Simulation summary

Task: estimate the r2SCAN+U result for Mn$_{4}$Ca$_{3}$SrO$_{12}$ in Pmc2$_{1}$.
Answer: volume 10.5 Å^3/atom

Q: What does r²SCAN give for Ba$_{3}$RhC$_{3}$N$_{3}$ in P6$_{3}$/m?
A: The average phonon frequency of the Ba atoms is 85 cm⁻¹, the average phonon frequency of the Rh atoms is 179 cm⁻¹, the average phonon frequency of the C atoms is 686 cm⁻¹ and the average phonon frequency of the N atoms is 479 cm⁻¹.

Task: estimate the r²SCAN result for Al$_{3}$Pd$_{4}$MgLa$_{2}$ in P$\bar{4}$m2.
Answer: B$_{0}$ 94 GPa

Task: estimate the r²SCAN result for W$_{2}$TaB$_{4}$ in Immm.
Answer: DOS(E$_{F}$) (with SOC) 0.30 per eV per atom and cohesion energy calculated with SO coupling 7.27 eV atom⁻¹

Task: estimate the r2SCAN+rVV10 with HSE06 band edges result for Pd$_{4}$S(100) [P$\bar{4}$2$_{1}$c]/ZnO(11$\bar{2}$0) [P6$_{3}$mc] (remark: this method failed a lab check: a barrier's change between two metals on one substrate).
Answer: electron Schottky barrier 0.47 eV and hole Schottky barrier 2.05 eV

Task: estimate the r²SCAN result for Ge on La's site next to interstitial O in hexagonal La2O3 in P-3m1 (remark: some electrons of Ge_La–O_i(-5) may be the host's own; the host may rearrange around Ge_La–O_i(-5)).
Answer: pair binding energy for Ge$_{\mathrm{La}}^{3-}$ + O$_{\mathrm{i}}^{2-}$ → (Ge$_{\mathrm{La}}$-O$_{\mathrm{i}}$)$^{5-}$ (positive if bound) -0.14 eV

Task: estimate the r²SCAN result for Fe$_{4}$Ca$_{3}$Ge$_{4}$ in I$\bar{4}$3m.
Answer: Ca 3d PDOS at E$_{F}$ (states/eV/Ca atom) 0.24, Fe 3d PDOS at E$_{F}$ (states/eV/Fe atom) 1.21, Ge 4s PDOS at E$_{F}$ (states/eV/Ge atom) 0.014 and Ge 4p PDOS at E$_{F}$ (states/eV/Ge atom) 0.37

Task: estimate the r2SCAN with HSE06 band edges result for N on O's site in LaTa3O9 in C2/m (site 8j at 0.01 0.24 0.77) (remark: further charges may be stable).
Answer: 300 K emission peak width (FWHM) for capture of a CBM electron by the 0 charge state 0.68 eV

Q: What does r2SCAN+rVV10 give for glassy silicon aluminum oxynitride (Al/(Si+Al) = 0.15, N/(N+O) = 0.5) (remark: a learned potential made the glass; this method failed its lab check; its conductivities tend to be low)?
A: The κ$_{AF}$(300 K) is 1.19 W/(m K) and the heat diffusivity at room temperature is 0.592 mm²/s.

Task: estimate the r²SCAN result for Mg3Ag2Zn in P4/mmm.
Answer: hyperbolic bandwidth 0.00 eV and ⟨ε$_{2}$^inter⟩ (800–2500 nm) 31

Q: What does r2SCAN+U shifted to the HSE06 gap give for VTa$_{2}$Mg$_{2}$O$_{8}$ in C2/c?
A: The refractive index for 589 nm light polarised parallel to the b-axis is 2.15, the principal refractive index at 589 nm (42° from a) is 2.15 and the n (λ = 589 nm, E at 41° to c) is 2.17.

Q: What does r2SCAN+rVV10 give for Co(111) [Fm$\bar{3}$m] on a MoTe$_{2}$(0001) [P6$_{3}$/mmc] substrate, coincidence cell 2 (remark: this method failed a lab check: work of separation)?
A: The work of separation is 1.20 J/m².